* Mg2Ga in P-62c, at 8 GPa: DFT (PBEsol) (remark: doubtful) lattice parameter along the a axis 7.477 Å, unit cell dimension c 6.425 Å, shortest Ga–neighbor distance in the first coordination shell 2.651 Å; vs experiment: Mg2Ga (hexagonal, P-62c) at ambient pressure: a = 7.87, c = 6.95 Å